Simulation summary

| crystal | space group | case | theory | remark | defect formation energy with E_F halfway between the VBM and CBM [eV] |
|---|---|---|---|---|---|
| LaSrSbTe | R3m | point defect V_Sb, at the defect's most favorable μ limit | r2SCAN+rVV10 with HSE06 band edges | further charges may be stable | 0.33 |
| γ-TaON | - | point defect Co_Ta, most favourable growth environment for this defect, position 4i, (x, y, z) = (0.19, 0, 0.8) | r2SCAN with HSE06 band edges | - | 5.24 |
| AgGeSiP3 | Cm | point defect P_Si, at the defect's most favorable μ limit | r2SCAN with HSE06 band edges | - | 1.18 |
| rhombohedral alite (Ca3SiO5) | - | point defect Li_Ca, 9b position, fractional coordinates 0.18, 0.82, 0.55, optimal growth conditions for forming the defect | r2SCAN with HSE06 band edges | further charges may be stable; The perfect crystal gains by a distortion that a defect or a carrier set off in another calculation, so it is probably unstable at 0 K, and these numbers are for the undistorted form | -0.07 |
| PdSe2O5 | C2/c | F on O's site, site 8f at 0.13 0.23 0.13, in equilibrium with the phases into which the crystal would decompose | r2SCAN+rVV10 with HSE06 band edges | - | 1.20 |
| AlInAg2Se4 | I-4 | point defect Sn_In, at the defect's most favorable μ limit | r2SCAN+rVV10 with HSE06 band edges | - | 0.39 |
| MgZn2As2O8 | P2_1/c | point defect Mg_Zn, at the defect's most favorable μ limit | r2SCAN with HSE06 band edges | - | -0.04 |
| xenotime-type ScAsO4 | - | point defect Pm_Sc, at the defect's most favorable μ limit | r2SCAN with HSE06 band edges | further charges may be stable | 0.78 |
| orthorhombic Sr2Si | - | point defect C_Si, at the defect's most favorable μ limit | r2SCAN with HSE06 band edges | - | 1.86 |
| CuYTe2 | P3m1 | point defect Sb_Te, 1c site (2/3, 1/3, 0.28), most favorable growth conditions for the defect | r2SCAN+rVV10 with HSE06 band edges | - | 0.64 |
| zinc-blende ZnSe | F-43m | Ta on Zn's site, in the growth that favours it most | r2SCAN with HSE06 band edges | further charges may be stable | 2.01 |
| Al2Se3 | Cc | point defect Se_Al, 4a site, fractional coordinates 0.03, 0.25, 0.5, growth limit where the defect forms most readily | r2SCAN+rVV10 with HSE06 band edges | - | 0.87 |